Simulation summary

O5SiSrTi (C2/c, monoclinic), Al substituting for Si; HSE (remark: further charges may be stable); (3+/-) level relative to the valence band maximum 1.03 eV; (3+/-) level's depth below the conduction band minimum 3.49 eV
Hf3IrAu2Al3 (P-62m), (10-10) surface, 5.8 Å film; GGA-PBEsol; calculated energy gap 0.00 eV
antiperovskite CLa3Sn; r²SCAN; N(EF) including spin-orbit coupling 0.48 per eV per atom
Cu2SmSn2 (P4/nmm, tetragonal); r²SCAN; density of states at the Fermi level 0.31 per eV per atom
R-3 BaSnF6(10-10) on Fd-3m Si(100); r2SCAN+rVV10; W_sep 0.462 J/m^2; d_min (film–substrate) 1.78 angstrom; interfacial dipole shift -0.982 eV
CTi2Zr (P63/mmc, hexagonal); OFR2; mean atomic volume 15.4 Å³ per atom
HfTiSbP (P63mc); r²SCAN; magnitude of e²qQ/h at the Ti site 6.89 MHz; highest NQR transition frequency for Ti 1.48 MHz; EFG Vzz (Sb) -5.84 ×10²¹ V/m²; Sb-site field-gradient asymmetry parameter 0.00; magnitude of e²qQ/h at the Sb site 76.7 MHz; highest NQR transition frequency for Sb 23.0 MHz
SmS2 (Pbcm); HSE06+D3(BJ); calculated energy gap 0.00 eV
F8GaRbSn2 (P-1, triclinic), 119Sn nuclear gamma resonance (NGR) spectrum; r2SCAN+rVV10; Sn IS vs. CaSnO3 or SnO2 3.59 mm/s; QS(Sn) 1.26 mm/s; EFG Vzz (Sn) -15.0 ×10²¹ V/m²; Sn-site field-gradient asymmetry parameter 0.21
Mg6Sn3Sr2 (P-62m, hexagonal); r²SCAN; stiffness matrix element C11 74.6 GPa; stiffness matrix element C12 27.2 GPa; stiffness matrix element C13 13.7 GPa; stiffness matrix element C33 82.9 GPa; stiffness matrix element C44 22.8 GPa
TlIn2GaSe4 (I222); HSE; calculated energy gap 0.71 eV
Cl6GaIn (C2, monoclinic); rev-vdW-DF2; lowest zone-center optical phonon frequency (negative if imaginary) 69.10 1/cm
InS4Sb (P2/m, monoclinic); vdW-DF3-opt2; formation energy per atom -0.30 eV per atom
AuCrPd14 (P4/mmm, tetragonal); r²SCAN; Cr-site field-gradient asymmetry parameter 0.00
AlO4W (P21/c, monoclinic); r2SCAN+U; G-modulus 152 GPa; Young's modulus 383 GPa
ditantalum silicide (I4/mcm, tetragonal), under biaxial strain of +2.4% in the (110) plane; r²SCAN; lowest zone-center optical phonon frequency (negative if imaginary) 93.62 1/cm